Simulation summary

Task: estimate the r2SCAN result for monoclinic yttrium iridium oxide Y$_2$IrO$_5$ (C2/c).
Answer: maximum atomic magnetic moment μ$_{max}$ 0.44 μ_B, μ_0M_s 0.00 T and ferromagnetic stabilization energy relative to the lowest competing magnetic order -2 meV per magnetic atom